PBEsol+DMFT gives A15 trivanadium silicide (V3Si) an electronic heat capacity coefficient γ of 24.548 mJ/(mol K²). Experimentally, it has a Sommerfeld coefficient of 52.8 mJ/(mol K²) (A15).
PBEsol+DMFT predicts that Fe4InTi [#216] has an electronic heat capacity coefficient γ of 60.06 mJ/(mol K²).
PBEsol+DMFT gives LaPdSn [#189] (ε_[11-20] = +3%, uniaxial) an electronic heat capacity coefficient γ of 2.205 mJ/(mol K²).
PBEsol+DMFT predicts that L12 Co3Ti (ε_[111] = -1.5%, uniaxial) has an electronic heat capacity coefficient γ of 21.096 mJ/(mol K²).
PBEsol+DMFT predicts that the (10-10) surface of MoCo5 [P-62m] (3.8 Å film) has an electronic heat capacity coefficient γ of 201.18 mJ/(mol K²).
PBEsol+DMFT gives Mg3Rh4V (110) [#123] (4.3 Å thick layer) an electronic heat capacity coefficient γ of 20.544 mJ/(mol K²).
PBEsol+DMFT gives CoIr3 [#44] an electronic heat capacity coefficient γ of 24.800 mJ/(mol K²).
PBEsol+DMFT gives Mo2N3Ti2 [#139] an electronic heat capacity coefficient γ of 7.294 mJ/(mol K²).
PBEsol+DMFT gives 1T-niobium(IV) selenide (NbSe2) (ε_[1-100] = -2.4%, uniaxial) an electronic heat capacity coefficient γ of 4.386 mJ/(mol K²). Experimentally, unstrained NbSe2 (P63/mmc) has a Sommerfeld coefficient of 20.49 mJ/(mol K²).
PBEsol+DMFT gives CHfNV [#109] an electronic heat capacity coefficient γ of 7.764 mJ/(mol K²).
PBEsol+DMFT gives L21 GaNi2Zr (110) (4.3 Å thick layer) an electronic heat capacity coefficient γ of 15.656 mJ/(mol K²).
PBEsol+DMFT predicts that CoLaZn [#187] (in the unit cell of LaIrZn) has an electronic heat capacity coefficient γ of 13.599 mJ/(mol K²).